Calculated properties

* CuNi₇ (Fm3̄m): r2SCAN meta-GGA bulk modulus 213 GPa
* AuTi₂HfC (P4/mmm): r2SCAN meta-GGA bulk modulus 180 GPa